MoTi2C2Si [P6_3mc] / PET-OMAD-S (machine-learned potential) / elastic stiffness constant C44: 169.0 GPa / VRH Poisson's ratio: 0.248 / longitudinal wave velocity of the polycrystalline aggregate: 7.877 km/s / transverse elastic wave velocity in the polycrystal: 4.562 km/s / Debye temperature from elastic constants: 665.1 K